Cs2CaSnO4 (space group P2/c) by r2SCAN meta-GGA → calculated energy band gap 3.02 eV
Li3LuO3 (space group P2_1/m) by HSEsol → volume 9.8 Å^3/atom
Heusler LuCo2Sn by r2SCAN meta-GGA → magnetization M 0.00 μ_B/atom
TiPdP (space group Pnma) by r2SCAN meta-GGA → ΔH_f -0.98 eV/atom
NaMnIO6 (space group P312) by r2SCAN+U → average electron effective mass 0.99 mₑ
NaW4O8 (space group I4/m) by r2SCAN meta-GGA → rms group velocity of electrons at the Fermi energy 2.47 10⁵ m/s
K2H7F9 (space group P1) by r2SCAN+rVV10 → ΔH_f -2.05 eV/atom
ordered In0.5Ga0.5Sb, film, in (11-20) orientation,, roughly 9 angstroms thick by HSE06@PBE → calculated min. direct gap 1.614 eV
ordered LaLuTe0.5Se2.5 (space group Cm) by optB86b-vdW → magnetization M 0.00 μ_B/atom
hexagonal close-packed Ag, under 1.5 GPa by PET-OMat-S (machine-learned potential) → frequency of the lowest Γ-point optical mode (negative values denote imaginary frequencies) 63.59 cm-1
hexagonal WC, +2% equibiaxial strain in (0001) by SevenNet-0 (machine-learned potential) → elastic strain energy 15.21 meV per atom, average in-plane stress (σ_xx + σ_yy)/2 (tensile > 0) 10.93 GPa
Sr4HgSn2 (space group R-3m) by r2SCAN meta-GGA → ρ 5.05 g/cm^3, decomposition energy (negative if stable) 6 meV per atom, atomization energy per atom 2.76 eV/atom